r2SCAN+rVV10 predicts that the (001) facet of AgAlP2S6 (space group #5) (outermost layer 3 S, subsurface P, from the bulk band edges) has an E_vac − E_CBM of 3.79 eV. r2SCAN meta-GGA gives HfSiS (space group P4/nmm) an imaginary part of the interband dielectric function at 0.5 eV of 51, an imaginary part of the interband dielectric function at 0.75 eV of 10, an imaginary part of the interband dielectric function at 1 eV of 6.5, an imaginary part of the interband dielectric function at 1.25 eV of 7.3, an imaginary part of the interband dielectric function at 1.5 eV of 12 and an imaginary part of the interband dielectric function at 2 eV of 12. LAK predicts that TaNb2N3 (space group Immm) has a D(E) averaged from about 0.2 eV below to about 0.2 eV above E_F of 0.442 states/eV per atom. r2SCAN meta-GGA predicts that MnTeS (space group #216) has a band-gap shift per unit pressure of -43.8 meV/GPa, a calculated band gap volume deformation potential of 1.54 eV, a calculated a_V (lowest direct gap) of 0.84 eV, a d ln M/d ln V of 0.57 and a hydrostatic bulk modulus of 35.2 GPa. In the lab, unstrained SiC (4H, P63mc) shows a band gap of 3.2 eV (300 K). GLLB-SC gives 10H-SiC (space group #156) (+1% strain applied along the [0001] axis) a calculated bandgap of 3.30 eV. r2SCAN meta-GGA predicts that Y2Ni15Ru2 (space group #166) has a plasma frequency ω_p of 2.82 eV, a Fermi-surface rms average of v_F of 2.00 ×10⁵ m/s, an electrical resistivity times electron MFP of 15.6 ×10⁻¹⁶ Ω m², a minimum plasma frequency of 2.66 eV, a largest principal plasma frequency of 3.12 eV and a resistivity × MFP along the best axis of 13.7 ×10⁻¹⁶ Ω m². r2SCAN meta-GGA predicts that Sr3(BO3)P (space group #194) (temp. 600 K) has a frequency at which the normalised accumulated lattice thermal conductivity for 100 nm crystallites reaches 50% of 60 cm-1 and a frequency at which the normalised accumulated lattice thermal conductivity for 100 nm crystallites reaches 90% of 196 cm-1. r2SCAN meta-GGA gives BeO (space group #87) ((001)-plane biaxial strain: +3%) a strain along the (001) plane normal of -1.391 %.